Computed values

At the r²SCAN+U level, Sr2YMn3O8 (No. 123) shows a vibrational free energy (50 K) of 56 meV/atom, a vibrational free energy (100 K) of 54 meV/atom, a vibrational free energy (200 K) of 44 meV/atom, a vibrational free energy (298 K) of 26 meV/atom, a vibrational free energy (600 K) of -68 meV/atom and a vibrational free energy (1000 K) of -250 meV/atom. At the r²SCAN+rVV10 level, platinum disulfide (PtS2) (No. 166) shows a vibrational free energy (50 K) of 46 meV/atom, a vibrational free energy (100 K) of 44 meV/atom, a vibrational free energy (200 K) of 32 meV/atom, a vibrational free energy (298 K) of 10 meV/atom, a vibrational free energy (600 K) of -96 meV/atom and a vibrational free energy (1000 K) of -296 meV/atom. According to r²SCAN+rVV10, Ba4BiAsO (No. 107) has a vibrational free energy (50 K) of 18 meV/atom, a vibrational free energy (100 K) of 9 meV/atom, a vibrational free energy (200 K) of -23 meV/atom, a vibrational free energy (298 K) of -66 meV/atom, a vibrational free energy (600 K) of -244 meV/atom and a vibrational free energy (1000 K) of -539 meV/atom. According to r²SCAN, Zr4ON3 (No. 65) has a vibrational free energy (50 K) of 58 meV/atom, a vibrational free energy (100 K) of 57 meV/atom, a vibrational free energy (200 K) of 47 meV/atom, a vibrational free energy (298 K) of 30 meV/atom, a vibrational free energy (600 K) of -62 meV/atom and a vibrational free energy (1000 K) of -240 meV/atom. According to r²SCAN+U, Sr2MnO4 (I4/mmm) has a vibrational free energy (50 K) of 59 meV/atom, a vibrational free energy (100 K) of 57 meV/atom, a vibrational free energy (200 K) of 48 meV/atom, a vibrational free energy (298 K) of 30 meV/atom, a vibrational free energy (600 K) of -61 meV/atom and a vibrational free energy (1000 K) of -239 meV/atom. At the r²SCAN level, SrZrSi3O9 (P-6c2) shows a vibrational free energy (50 K) of 88 meV/atom, a vibrational free energy (100 K) of 87 meV/atom, a vibrational free energy (200 K) of 79 meV/atom, a vibrational free energy (298 K) of 65 meV/atom, a vibrational free energy (600 K) of -10 meV/atom and a vibrational free energy (1000 K) of -161 meV/atom. According to r²SCAN+U, BiNiTaO6 (No. 102) has a vibrational free energy (50 K) of 64 meV/atom, a vibrational free energy (100 K) of 63 meV/atom, a vibrational free energy (200 K) of 53 meV/atom, a vibrational free energy (298 K) of 36 meV/atom, a vibrational free energy (600 K) of -53 meV/atom and a vibrational free energy (1000 K) of -226 meV/atom. According to r²SCAN+rVV10, BaSnS2 (Pm) has a vibrational free energy (50 K) of 26 meV/atom, a vibrational free energy (100 K) of 21 meV/atom, a vibrational free energy (200 K) of -2 meV/atom, a vibrational free energy (298 K) of -36 meV/atom, a vibrational free energy (600 K) of -185 meV/atom and a vibrational free energy (1000 K) of -441 meV/atom. According to r²SCAN+rVV10, NaLuCl4 (No. 60) has a vibrational free energy (50 K) of 27 meV/atom, a vibrational free energy (100 K) of 22 meV/atom, a vibrational free energy (200 K) of -1 meV/atom, a vibrational free energy (298 K) of -35 meV/atom, a vibrational free energy (600 K) of -182 meV/atom and a vibrational free energy (1000 K) of -436 meV/atom. According to r²SCAN, TmRuSi (Pnma) has a vibrational free energy (50 K) of 34 meV/atom, a vibrational free energy (100 K) of 31 meV/atom, a vibrational free energy (200 K) of 13 meV/atom, a vibrational free energy (298 K) of -15 meV/atom, a vibrational free energy (600 K) of -144 meV/atom and a vibrational free energy (1000 K) of -373 meV/atom. At the r²SCAN+rVV10 level, Ba3Pb2Cl10 (No. 166) shows a vibrational free energy (50 K) of 21 meV/atom, a vibrational free energy (100 K) of 14 meV/atom, a vibrational free energy (200 K) of -13 meV/atom, a vibrational free energy (298 K) of -51 meV/atom, a vibrational free energy (600 K) of -213 meV/atom and a vibrational free energy (1000 K) of -488 meV/atom. At the r²SCAN level, BaBiO(BO3) (Pnma) shows a vibrational free energy (50 K) of 75 meV/atom, a vibrational free energy (100 K) of 72 meV/atom, a vibrational free energy (200 K) of 58 meV/atom, a vibrational free energy (298 K) of 37 meV/atom, a vibrational free energy (600 K) of -62 meV/atom and a vibrational free energy (1000 K) of -247 meV/atom. According to r²SCAN, YSc3(BO3)4 (No. 2) has a vibrational free energy (50 K) of 98 meV/atom, a vibrational free energy (100 K) of 97 meV/atom, a vibrational free energy (200 K) of 91 meV/atom, a vibrational free energy (298 K) of 79 meV/atom, a vibrational free energy (600 K) of 12 meV/atom and a vibrational free energy (1000 K) of -127 meV/atom. According to r²SCAN+U, MgFeGeO4 (No. 74) has a vibrational free energy (50 K) of 72 meV/atom, a vibrational free energy (100 K) of 71 meV/atom, a vibrational free energy (200 K) of 65 meV/atom, a vibrational free energy (298 K) of 52 meV/atom, a vibrational free energy (600 K) of -23 meV/atom and a vibrational free energy (1000 K) of -178 meV/atom. According to r²SCAN, Cd2OTe (No. 122) has a vibrational free energy (50 K) of 30 meV/atom, a vibrational free energy (100 K) of 24 meV/atom, a vibrational free energy (200 K) of -1 meV/atom, a vibrational free energy (298 K) of -36 meV/atom, a vibrational free energy (600 K) of -186 meV/atom and a vibrational free energy (1000 K) of -444 meV/atom. According to r²SCAN+rVV10, GeSbSe (Pnna) has a vibrational free energy (50 K) of 26 meV/atom, a vibrational free energy (100 K) of 19 meV/atom, a vibrational free energy (200 K) of -6 meV/atom, a vibrational free energy (298 K) of -42 meV/atom, a vibrational free energy (600 K) of -197 meV/atom and a vibrational free energy (1000 K) of -461 meV/atom. According to r²SCAN+rVV10, CsNaPH (No. 156) has a vibrational free energy (50 K) of 62 meV/atom, a vibrational free energy (100 K) of 56 meV/atom, a vibrational free energy (200 K) of 34 meV/atom, a vibrational free energy (298 K) of 2 meV/atom, a vibrational free energy (600 K) of -134 meV/atom and a vibrational free energy (1000 K) of -371 meV/atom. At the r²SCAN+U level, FeTaMoO6 (P42nm) shows a vibrational free energy (50 K) of 67 meV/atom, a vibrational free energy (100 K) of 65 meV/atom, a vibrational free energy (200 K) of 56 meV/atom, a vibrational free energy (298 K) of 40 meV/atom, a vibrational free energy (600 K) of -46 meV/atom and a vibrational free energy (1000 K) of -215 meV/atom. According to r²SCAN+rVV10, BaZnOTe (P63mc) has a vibrational free energy (50 K) of 31 meV/atom, a vibrational free energy (100 K) of 26 meV/atom, a vibrational free energy (200 K) of 3 meV/atom, a vibrational free energy (298 K) of -30 meV/atom, a vibrational free energy (600 K) of -175 meV/atom and a vibrational free energy (1000 K) of -426 meV/atom. According to r²SCAN, YCoGe (No. 62) has a vibrational free energy (50 K) of 30 meV/atom, a vibrational free energy (100 K) of 27 meV/atom, a vibrational free energy (200 K) of 8 meV/atom, a vibrational free energy (298 K) of -21 meV/atom, a vibrational free energy (600 K) of -153 meV/atom and a vibrational free energy (1000 K) of -389 meV/atom. According to r²SCAN+rVV10, WTeSe (No. 12) has a vibrational free energy (50 K) of 29 meV/atom, a vibrational free energy (100 K) of 24 meV/atom, a vibrational free energy (200 K) of 4 meV/atom, a vibrational free energy (298 K) of -27 meV/atom, a vibrational free energy (600 K) of -167 meV/atom and a vibrational free energy (1000 K) of -411 meV/atom. According to r²SCAN+rVV10, Mg2SeBr2 (R-3m) has a vibrational free energy (50 K) of 29 meV/atom, a vibrational free energy (100 K) of 25 meV/atom, a vibrational free energy (200 K) of 4 meV/atom, a vibrational free energy (298 K) of -27 meV/atom, a vibrational free energy (600 K) of -167 meV/atom and a vibrational free energy (1000 K) of -411 meV/atom. At the r²SCAN+U level, Mn3O2F4 (No. 136) shows a vibrational free energy (50 K) of 57 meV/atom, a vibrational free energy (100 K) of 56 meV/atom, a vibrational free energy (200 K) of 46 meV/atom, a vibrational free energy (298 K) of 28 meV/atom, a vibrational free energy (600 K) of -65 meV/atom and a vibrational free energy (1000 K) of -246 meV/atom. According to r²SCAN+U, Ca2W3O8 (No. 8) has a vibrational free energy (50 K) of 69 meV/atom, a vibrational free energy (100 K) of 68 meV/atom, a vibrational free energy (200 K) of 60 meV/atom, a vibrational free energy (298 K) of 45 meV/atom, a vibrational free energy (600 K) of -37 meV/atom and a vibrational free energy (1000 K) of -200 meV/atom.